Simulation summary

Li2TlRhF6 in C2/c by r2SCAN meta-GGA -> unit cell volume 535.6 Å³, number of formula units Z 4, volume per atom 13.39 Å³
GdCuMnGe$_{2}$ in I$\bar{4}$m2, #119 by N12 -> cell volume V 166.7 Å³, number of formula units Z 2
InAl$_{5}$P$_{6}$ in P31m, #157 by r2SCAN meta-GGA -> unit cell volume 255.0 Å³, number of atoms in the cell 12
CaThGe$_{3}$ in Pmma, #51 by r2SCAN meta-GGA -> unit-cell volume 243.9 Å³, number of atoms in the cell 10
Sc$_{4}$NiPt$_{3}$Cu$_{4}$Sn$_{4}$ in P$\bar{4}$3m, #215 by r2SCAN meta-GGA -> conventional cell volume 266.6 Å³, number of formula units Z 1
Li$_{2}$TaNbO$_{6}$ in R3, #146 by SevenNet-l3i5 (machine-learned potential) -> volume of the unit cell (hexagonal axes) 349.5 Å³, number of formula units Z 3
NiAs-type BeTe in P63/mmc by r2SCAN meta-GGA -> unit cell volume (Z = 2) 77.64 Å³, volume per atom 19.41 Å³
Ca$_{4}$Mg$_{3}$ in R$\bar{3}$, #148 by r2SCAN meta-GGA -> conventional cell volume (hexagonal axes, Z = 6) 1380 Å³
Sr3La2As4 in P21/m by r2SCAN meta-GGA -> cell volume V 2240 Å³, number of atoms in the cell 72
Mg$_{3}$Cd$_{5}$Sb$_{8}$ in P1, #1 by r²SCAN+rVV10 -> unit cell volume 457.8 Å³, number of formula units Z 1
SnGeSi$_{6}$ in P3m1, #156 by DFT-LDA -> unit-cell volume 170.2 Å³, number of formula units Z 1
CdHg$_{2}$Se$_{3}$ in Cmc2$_{1}$, #36 by LAK -> volume of the conventional unit cell 747.9 Å³, number of formula units Z 4